DFT results

formula & symmetry & case & experiment & theory & remark & result \\
\hline
germanium(II) oxide (GeO) & Pca2$_{1}$ & - & - & r²SCAN & - & Frohlich mass (hole) 1.1 m_e; Frohlich mass (electron) 0.95 m_e \\
HfZrNiP & P21/m & - & - & Ziman's formula (on r²SCAN's electron-phonon coupling, with PBEsol's spin-orbit correction) & - & rise of the phonon-limited resistivity with temperature at 300 K in r2SCAN, with any correction for spin-orbit coupling 0.372 % per K \\
trimanganese silicide (Mn$_{3}$Si) & Pm$\bar{3}$n & 6 GPa & Mn3Si (Fm-3m) at ambient pressure: band gap 0 eV (metallic, no gap) & HSE06 & doubtful: the cell isn't fully relaxed & theoretical band gap 0.0 eV \\
KTlO$_{2}$ & R$\bar{3}$m & (21$\bar{3}$4) facet, terminated by KTlO$_{2}$ over KTlO$_{2}$ & - & r²SCAN & - & tensile surface stress averaged over directions 1.2 N/m \\
YHf$_{2}$N$_{3}$ & P$\bar{3}$m1 & - & - & SevenNet-0 (machine-learned potential) & - & bulk modulus 212 GPa \\
As$_{2}$Se$_{2}$S & C2/m & Vac$_{As}^{×}$, under As-rich conditions, 4i site with fractional coordinates 0.11, 0, 0.42 & - & r²SCAN+rVV10 & ends as Se on As's site beside a vacancy of Se & unrelaxed formation energy 2.65 eV; change of net moment 1 μB \\
Co4PdMn & Cm & - & - & PBEsol & doubtful & density 9.860 g/cm³; mean distance to the nearest neighbour 2.431 Å; lattice constant a 8.294 Å; lattice constant b 2.515 Å; lattice constant c 7.065 Å; β of the conventional cell 114.9 ° \\
Ca$_{7}$H$_{12}$Cl$_{2}$ & P$\bar{6}$ & - & - & r²SCAN & - & hole mass (in the ab plane) 47 m_e; hole mass (along c) 1.9 m_e \\
C2/m Lu2Si2O7(110) on P42/mnm GeO2(100) & - & - & - & r²SCAN+rVV10 with HSE06 band edges & - & valence offset (film less substrate) 0.87 eV; conduction offset (film less substrate) 3.84 eV \\
ZrV$_{6}$Ga$_{6}$ & Immm & - & - & r²SCAN & - & mean Bader charge (Zr) 1.44 e; mean Bader charge (V) 0.52 e; mean Bader charge (Ga) -0.76 e \\
Hf$_{5}$AgSn$_{3}$ & P6$_{3}$/mcm & - & - & r²SCAN & metallic, and in good metals electrons carry most of the heat & bulk over shear modulus 2.04; longitudinal sound speed 4.15 km/s; transverse sound speed 2.26 km/s; mean sound speed 2.52 km/s; Debye temperature 272 K; minimum lattice thermal conductivity 0.63 W/(m K) \\
AuCd2GaTe4 & I-42m & - & - & SevenNet-0 (machine-learned potential) & - & shear modulus (Hill average) 9.71 GPa; Young's modulus (Hill average) 26.82 GPa; elastic constant C11 45.91 GPa; elastic constant C12 33.12 GPa; elastic constant C13 33.26 GPa; elastic constant C33 45.72 GPa \\
C$_{4}$H$_{5}$Cl$_{3}$O$_{3}$ & P$\bar{1}$ & 6 GPa & - & HSE06+BSE & - & binding energy of the lowest direct exciton 2.707 eV; energy of the lowest bright exciton 5.020 eV; refractive index at 589 nm with excitons 1.857 \\
Ag3Sn & P63/mmc & +1.6% biaxial strain in the (10-10) plane, other dimensions held & - & r²SCAN & - & energy relative to the unstrained cell 5.509 meV/atom; mean in-plane stress, positive in tension 2.807 GPa \\
thortveitite-type scandium pyrogermanate & C2/m & Fe$_{Sc}$, under the most favorable growth conditions for the defect & - & r²SCAN with HSE06 band edges & further charges may be stable; The perfect crystal gains by a distortion that a defect or a carrier set off in another calculation, so it is probably unstable at 0 K, and these numbers are for the undistorted form & formation energy with Fermi level at valence band top (charge -3) 16.66 eV \\
CdAs2O6 & P-31m & - & - & G0W0 from r²SCAN & - & theoretical band gap by G0W0 4.92 eV \\
BiInS$_{3}$ & P2$_{1}$/m & - & - & r²SCAN and r²SCAN+rVV10 & - & highest polar longitudinal frequency 307 cm-1 \\
Mg$_{14}$ZnGa & Amm2 & - & - & r²SCAN & - & field gradient Vzz (Zn) 1.65 ×10²¹ V/m²; field gradient's asymmetry (Zn) 0.44; quadrupole coupling size (Zn) 4.88 MHz; highest NQR line (Zn) 1.41 MHz; field gradient Vzz (Ga) 2.94 ×10²¹ V/m²; field gradient's asymmetry (Ga) 0.30 \\
HfO2 & Pbca & holes & - & HSE06+SOC & - & highest power factor over relaxation time (300 K) 14 ×10¹⁰ W/(m K² s); highest power factor over relaxation time (600 K) 25 ×10¹⁰ W/(m K² s); highest power factor over relaxation time (900 K) 35 ×10¹⁰ W/(m K² s) \\
zinc(II) oxide (ZnO) & F$\bar{4}$3m & uniaxial [001] strain of +1.2% & - & mBEEF & - & energy relative to the unstrained cell -0.327 meV/atom; uniaxial stress, positive in tension -0.780 GPa \\
Cs$_{3}$Au$_{2}$Br & Immm & - & - & PBEsol & - & mean electron mass 0.48 m_e \\
NaHgAsO$_{4}$ & Cmcm & - & - & r²SCAN & - & electrons per atom (filled shells, O 2p) 5.0; band centre from the valence band top (filled shells, O 2p) -2.19 eV \\
KSiB$_{3}$ & R$\bar{3}$m & wavelength: 378, thickness: 2000, diameter: 50, bias: 3, gap: HSE06, bands: semilocal & - & HSE06, without spin-orbit coupling & - & theoretical band gap in the photodiode 3.21 eV \\
MnAu$_{4}$Zn$_{5}$ & P4/mmm & - & - & r²SCAN & - & field gradient Vzz (Mn) -0.69 ×10²¹ V/m²; field gradient's asymmetry (Mn) 0.00; quadrupole coupling size (Mn) 5.54 MHz; highest NQR line (Mn) 1.66 MHz \\
Cd3MnTe4 & I-42m & temperature: 300 & - & r²SCAN & - & share of the heat-carrying phonons' scattering that is by four-phonon collisions at 300 K by the Boltzmann equation in r2SCAN 27.3 %; free path beyond which half of the heat is carried at 300 K by the Boltzmann equation in r2SCAN 216.9 nm; rise in the lattice thermal conductivity in r2SCAN at 300 K with one isotope of each element 1.05 % \\
Ni$_{2}$FeGa & Fm$\bar{3}$m & - & Ni2FeGa (orthorhombic martensite): saturation moment per atom 0.792 μB (5 K) & r²SCAN & - & magnetisation 0.94 T; spin polarisation at Fermi level -61 % \\
antiperovskite Sc$_{3}$InN & - & - & - & r²SCAN & - & highest phonon energy 61 meV \\
LaSnS$_{3}$ & Pnma & - & - & r²SCAN & - & energy of formation -1.4 eV/atom \\
La$_{2}$ZnO$_{4}$ & C2/m & - & - & r²SCAN & has imaginary modes & electronic permittivity 3.92; refractive index 1.98; birefringence 0.053; reflectance below the gap 0.108; electronic polarisability 13.9 Å³ per formula unit; highest polar longitudinal frequency 718 cm-1 \\
ordered CdTe$_{0.25}$Se$_{0.75}$ & P$\bar{4}$3m & Vac$_{Te}^{×}$, Te-rich growth conditions & - & r²SCAN+rVV10 & - & defect formation energy 2.6 eV \\
Ba6Bi2SbN & P21/c & - & - & r²SCAN+rVV10 shifted to the HSE06 gap & - & refractive index at 589 nm (at 20° from c) 3.53; refractive index at 589 nm (along b) 3.89; refractive index at 589 nm (at 55° from a) 3.77 \\
B$_{x}$Cr$_{1-x}$As (x = 0.967) & F$\bar{4}$3m & chemically disordered alloy & - & r²SCAN & - & mean sizes of spin moments in atomic spheres (Cr) 2.59 μB \\